Q: What does WC give for trigonal Ba<sub>3</sub>Cu<sub>2</sub>Cd<sub>2</sub>As<sub>4</sub> (P-3m1, no. 164)?
A: The unit cell volume is 277.8 Å³ and the number of atoms in the cell is 11.

Task: estimate the GFN1-xTB (tight binding) result for monoclinic Al<sub>5</sub>Ga<sub>3</sub>PAs<sub>7</sub> (Cm, no. 8).
Answer: cell volume 716.0 Å³ and number of formula units Z 2

Task: estimate the DFT-PBE result for monoclinic LaScTa2S8 (Cm).
Answer: unit-cell volume (Z = 2) 590.1 Å³

Q: What does LAK give for monoclinic GaTe (C2/m)?
A: The unit cell volume (Z = 12) is 805.2 Å³ and the volume per atom is 33.55 Å³.

Q: What does DFT-r2SCAN give for InGa5Al2N4P4 (P1)?
A: The unit cell volume is 253.2 Å³, the number of atoms in the cell is 16 and the volume per atom is 15.82 Å³.

Q: What does DFT-r2SCAN give for hexagonal BaAl(BO<sub>3</sub>)F<sub>2</sub> (P6<sub>3</sub>/m, no. 176)?
A: The volume of the conventional unit cell is 193.8 Å³ and the number of atoms in the cell is 16.

Task: estimate the DFT-r2SCAN result for Ta6Co7 (R-3m).
Answer: volume of the unit cell (hexagonal axes, Z = 3) 534.7 Å³

Task: estimate the DFT-r2SCAN result for triclinic NaCa<sub>3</sub>VN<sub>4</sub> (P-1, no. 2).
Answer: cell volume V (Z = 2) 267.3 Å³